Ca2SnO4 (Fddd) | r2SCAN | unit cell volume (Z = 8): 862.7 Å³
TiFeCoIn (F-43m) | PBEsol | conventional cell volume: 212.8 Å³ | number of formula units Z: 4 | volume per atom: 13.30 Å³